Crystal & Space group & System & Theory & Calculated band gap [eV] \\
\hline
CuNa$_2$KO$_2$ & I4mm & - & LDA & 1.7 \\
inverse spinel SnMg$_2$O$_4$ & Imma & - & HSE & 4.5 \\
SnCdLu$_2$O$_6$ & R3 & - & DD-r²SCANH with spin-orbit coupling & 5.5 \\
ZrPtGe & F-43m & - & GGA-PBE & 1.2 \\
Al$_2$BeS$_4$ & Fd$\bar{3}$m & - & HSE & 3.1 \\
CoAgAl2 & P4/mmm & no spin & LDA & 0.0 \\
CsGeBr$_2$F & Cm & - & HSE & 2.9 \\
Na$_2$GeN$_2$ & P$\bar{4}$m2 & - & HSEsol & 1.6 \\